Calculated properties

| Compound | Symmetry | Functional | Energy of formation [eV per atom] |
|---|---|---|---|
| Mg9Cu2Al3Si7 | P-6 | r²SCAN | -0.16 |